Computed values

orthorhombic HgSnSe [#63] | r2SCAN+rVV10 | modulus of elasticity in shear: 11.9 GPa | tensile modulus: 31.1 GPa | Poisson's ratio ν: 0.31 | density: 8.09 g/cm³ | bulk modulus of elasticity: 24.6 GPa | universal anisotropy factor AU: 3.7
PtNb2S6, neutral missing sulfur atom (site 1 of 3) in a sheet, relative to the pure elements, supercell of 27 atoms | PET-OMAD-S (machine-learned potential) | formation energy: 2.38 eV
monoclinic Zr3Pd4As4 [#6] | HSE06 + SOC | Seebeck coefficient along the most conductive principal axis at 300 K without doping: 2 μV K⁻¹ | Seebeck coefficient along the most conductive principal axis at 600 K without doping: 6 μV K⁻¹ | Seebeck coefficient along the most conductive principal axis at 900 K without doping: 14 μV K⁻¹ | Seebeck coefficient S of the undoped material at 300 K along the axis of second-highest conductivity: -4 μV K⁻¹ | Seebeck coefficient S of the undoped material at 600 K along the axis of second-highest conductivity: -9 μV K⁻¹ | Seebeck coefficient S of the undoped material at 900 K along the axis of second-highest conductivity: -13 μV K⁻¹
BaLaSn2 [Cmcm] | r2SCAN | mean atoms-in-molecules (AIM) basin volume for Ba: 33.9 Å3 | mean atoms-in-molecules (AIM) basin volume for La: 29.4 Å3 | mean atoms-in-molecules (AIM) basin volume for Sn: 40.8 Å3
tetragonal Ti6Al2N [#139] | r2SCAN | density of states at the Fermi level: 0.87 per eV per atom
tetragonal Sc5AuGa2 [#140] | r2SCAN | partial DOS of Sc 3d states at EF per eV and Sc atom: 0.99 | partial DOS of Au 5d states at EF per eV and Au atom: 0.042 | partial DOS of Ga 4s states at EF per eV and Ga atom: 0.013 | partial DOS of Ga 4p states at EF per eV and Ga atom: 0.18
monoclinic In5N2PAs2 [#8], neutral missing arsenic atom (site 2 of 2), relative to the pure elements, supercell of 30 atoms | PBEsol | formation energy: 0.94 eV
monoclinic Au(H5O2)(NO3)4·H2O [#15] | r2SCAN+rVV10 | O 2p electron count per atom (filled states): 4.5 | DOS-weighted average of E − E_VBM over occupied O 2p states: -3.51 eV
Nb4ZnC2P [P-6m2] | r2SCAN | e-ph resistivity at 300 K (I ∥ ab): 32.47 uOhm cm | c-axis electron-phonon resistivity at 300 K: 32.16 uOhm cm | electron-phonon coupling constant λ: 0.315 | electron mean free path at 300 K: 7.382 nm
TlFeF4 [C2/c] | HSE06 | maximum absolute site-projected moment within Fe spheres: 4.07 Bohr magnetons | maximum absolute site-projected moment within F spheres: 0.11 Bohr magnetons
tetragonal Mg2V2Zr [#139] | r2SCAN (remark: not the ground state; doubtful) | lowest ω_opt(Γ) (< 0 if imaginary): 86.57 cm^-1
MgSnAsP [Cc] | HSE06 + SOC | intrinsic charge-carrier density (ni, 900 K): 6.3e+14 cm⁻³